Computed values

r2SCAN meta-GGA predicts that MgPd2PtO6 (No. 65) has an average on-site harmonic force constant for magnesium of 88 N/m, an average on-site harmonic force constant for palladium of 535 N/m, an average on-site harmonic force constant for platinum of 497 N/m and an average on-site harmonic force constant for oxygen of 261 N/m.